r2SCAN+U run on tetragonal CsNa2MnO4 (I-42m) finished: zz component of the Cs electric-field-gradient tensor in its principal axis system = -2.98 ×10²¹ V/m², (Vxx − Vyy)/Vzz at the Cs site = 0.00, unsigned quadrupole coupling constant (QCC) of Cs = 0.247 MHz, highest nuclear quadrupole resonance frequency of cesium = 0.053 MHz, zz component of the Na electric-field-gradient tensor in its principal axis system = 1.49 ×10²¹ V/m², (Vxx − Vyy)/Vzz at the Na site = 0.00
r2SCAN+U run on tetragonal K2BaUF8 (I-4m2) finished: zz component of the Ba electric-field-gradient tensor in its principal axis system = -4.54 ×10²¹ V/m², (Vxx − Vyy)/Vzz at the Ba site = 0.04, unsigned quadrupole coupling constant (QCC) of Ba = 25.9 MHz, highest nuclear quadrupole resonance frequency of barium = 13.0 MHz, zz component of the F electric-field-gradient tensor in its principal axis system = 3.78 ×10²¹ V/m², (Vxx − Vyy)/Vzz at the F site = 0.24
r2SCAN+rVV10 run on orthorhombic Sr2ScGaTe5 (Cmc21) finished: zz component of the Sc electric-field-gradient tensor in its principal axis system = 0.60 ×10²¹ V/m², (Vxx − Vyy)/Vzz at the Sc site = 0.94, unsigned quadrupole coupling constant (QCC) of Sc = 3.19 MHz, highest nuclear quadrupole resonance frequency of scandium = 0.618 MHz, zz component of the Ga electric-field-gradient tensor in its principal axis system = -3.85 ×10²¹ V/m², (Vxx − Vyy)/Vzz at the Ga site = 0.72
r2SCAN+rVV10 run on SrSb2 (Cmm2) finished: zz component of the Sr electric-field-gradient tensor in its principal axis system = -2.58 ×10²¹ V/m², (Vxx − Vyy)/Vzz at the Sr site = 0.42, unsigned quadrupole coupling constant (QCC) of Sr = 19.0 MHz, highest nuclear quadrupole resonance frequency of strontium = 3.12 MHz
r²SCAN run on triclinic V2Ni4Pt3 (P-1) finished: zz component of the V electric-field-gradient tensor in its principal axis system = 1.38 ×10²¹ V/m², (Vxx − Vyy)/Vzz at the V site = 0.75, unsigned quadrupole coupling constant (QCC) of V = 1.73 MHz, highest nuclear quadrupole resonance frequency of vanadium = 0.350 MHz
r²SCAN run on monoclinic Na2LiAg3Cl6 (C2/m) finished: zz component of the Na electric-field-gradient tensor in its principal axis system = 0.134 ×10²¹ V/m², (Vxx − Vyy)/Vzz at the Na site = 0.23, unsigned quadrupole coupling constant (QCC) of Na = 0.338 MHz, highest nuclear quadrupole resonance frequency of sodium = 0.171 MHz, zz component of the Li electric-field-gradient tensor in its principal axis system = -0.029 ×10²¹ V/m², (Vxx − Vyy)/Vzz at the Li site = 0.20
r²SCAN run on Fe5CoIr6 (C2/m) finished: zz component of the Co electric-field-gradient tensor in its principal axis system = 2.31 ×10²¹ V/m², unsigned quadrupole coupling constant (QCC) of Co = 23.5 MHz, highest nuclear quadrupole resonance frequency of cobalt = 5.02 MHz
r2SCAN+rVV10 run on cubic BaMn4Sb12 (Im-3) finished: zz component of the Ba electric-field-gradient tensor in its principal axis system = -1.91 ×10²¹ V/m², (Vxx − Vyy)/Vzz at the Ba site = 0.90, unsigned quadrupole coupling constant (QCC) of Ba = 10.9 MHz, highest nuclear quadrupole resonance frequency of barium = 6.13 MHz, zz component of the Mn electric-field-gradient tensor in its principal axis system = -0.33 ×10²¹ V/m², (Vxx − Vyy)/Vzz at the Mn site = 0.99
r²SCAN run on rhombohedral Cu6Au8Ga (R-3) finished: zz component of the Cu electric-field-gradient tensor in its principal axis system = 2.44 ×10²¹ V/m², (Vxx − Vyy)/Vzz at the Cu site = 0.16, unsigned quadrupole coupling constant (QCC) of Cu = 13.0 MHz, highest nuclear quadrupole resonance frequency of copper = 6.52 MHz, zz component of the Ga electric-field-gradient tensor in its principal axis system = 10.3 ×10²¹ V/m², (Vxx − Vyy)/Vzz at the Ga site = 0.00
r²SCAN run on Rh2CuGe (P4/mmm) finished: zz component of the Rh electric-field-gradient tensor in its principal axis system = -6.78 ×10²¹ V/m², (Vxx − Vyy)/Vzz at the Rh site = 0.68, zz component of the Cu electric-field-gradient tensor in its principal axis system = -3.13 ×10²¹ V/m², (Vxx − Vyy)/Vzz at the Cu site = 0.00, unsigned quadrupole coupling constant (QCC) of Cu = 16.7 MHz, highest nuclear quadrupole resonance frequency of copper = 8.33 MHz
r2SCAN+rVV10 run on La6GeSe2S3 (C2/m) finished: zz component of the Ge electric-field-gradient tensor in its principal axis system = 0.83 ×10²¹ V/m², (Vxx − Vyy)/Vzz at the Ge site = 0.44, unsigned quadrupole coupling constant (QCC) of Ge = 3.92 MHz, highest nuclear quadrupole resonance frequency of germanium = 0.643 MHz, zz component of the Se electric-field-gradient tensor in its principal axis system = -1.27 ×10²¹ V/m², (Vxx − Vyy)/Vzz at the Se site = 0.57
r2SCAN+U+rVV10 run on CaAg2MnBr6 (R-3) finished: zz component of the Ag electric-field-gradient tensor in its principal axis system = 2.17 ×10²¹ V/m², (Vxx − Vyy)/Vzz at the Ag site = 0.00, zz component of the Ca electric-field-gradient tensor in its principal axis system = -0.30 ×10²¹ V/m², (Vxx − Vyy)/Vzz at the Ca site = 0.00, unsigned quadrupole coupling constant (QCC) of Ca = 0.299 MHz, highest nuclear quadrupole resonance frequency of calcium = 0.064 MHz
r²SCAN run on tetragonal TiPt3Zn2 (P4/mmm) finished: zz component of the Zn electric-field-gradient tensor in its principal axis system = -1.03 ×10²¹ V/m², (Vxx − Vyy)/Vzz at the Zn site = 0.00, unsigned quadrupole coupling constant (QCC) of Zn = 3.02 MHz, highest nuclear quadrupole resonance frequency of zinc = 0.907 MHz
r²SCAN run on monoclinic TlPbVO5 (C2/c) finished: zz component of the Tl electric-field-gradient tensor in its principal axis system = -48.1 ×10²¹ V/m², (Vxx − Vyy)/Vzz at the Tl site = 0.26, zz component of the Pb electric-field-gradient tensor in its principal axis system = -28.9 ×10²¹ V/m², (Vxx − Vyy)/Vzz at the Pb site = 0.96, zz component of the V electric-field-gradient tensor in its principal axis system = 1.13 ×10²¹ V/m², (Vxx − Vyy)/Vzz at the V site = 0.16
r²SCAN run on monoclinic Ba4YPt3O12 (C2/m) finished: zz component of the Y electric-field-gradient tensor in its principal axis system = -1.51 ×10²¹ V/m², (Vxx − Vyy)/Vzz at the Y site = 0.06
r²SCAN run on Hf6C3O2N (C2/m) finished: zz component of the O electric-field-gradient tensor in its principal axis system = -0.92 ×10²¹ V/m², (Vxx − Vyy)/Vzz at the O site = 0.28, unsigned quadrupole coupling constant (QCC) of O = 0.570 MHz, highest nuclear quadrupole resonance frequency of oxygen = 0.169 MHz, zz component of the N electric-field-gradient tensor in its principal axis system = -0.84 ×10²¹ V/m², (Vxx − Vyy)/Vzz at the N site = 0.25